[r2SCAN meta-GGA] K2RbTlI4 (P2/m): mean bond length between the Rb site and its 6 nearest neighbours = 3.639 Å